First-principles data

Rb2MnBr4 (space group I4/mmm)
functional: HSE06 hybrid DFT
remark: not the ground state
total magnetic moment per formula unit: 5.00 μB

tetragonal GeVO4 (space group I4_1md)
functional: r2SCAN meta-GGA
total spin moment: 0.00 μB/formula unit

KCaAs (space group P4/nmm)
functional: r2SCAN+rVV10
magnetic moment per formula unit: 0.00 μB

trigonal Li2HfF6 (space group P-31m)
functional: r2SCAN meta-GGA
total spin moment: 0.00 μB/formula unit

orthorhombic Li3OF (space group Cmcm)
functional: r2SCAN meta-GGA
magnetic moment: 0.00 μB per formula unit

tetragonal Nb4GaB (space group P4/mcc)
functional: r2SCAN meta-GGA
total spin moment per formula unit: 0.00 μB

tetragonal MnV4O8(AsO4)3 (space group P-4)
functional: r2SCAN+rVV10
total spin moment per formula unit: 0.00 μB

Fe9Co2Ni (space group P4/mmm)
functional: r2SCAN meta-GGA
remark: another spin order may be lower
magnetic moment: 29.01 μB/formula unit

MgIrSn (space group F-43m)
functional: r2SCAN meta-GGA
total spin moment: 0.00 μB/formula unit

triclinic CaSi7P10 (space group P1)
functional: r2SCAN meta-GGA
total spin moment: 0.00 μB/formula unit

orthorhombic MgMn2O3 (space group Immm)
functional: TM
remark: not the ground state
net moment per formula unit: 9.92 μB

K3Np2VSe6 (space group C2/m)
functional: r2SCAN+rVV10
magnetic moment: 2.00 μB/formula unit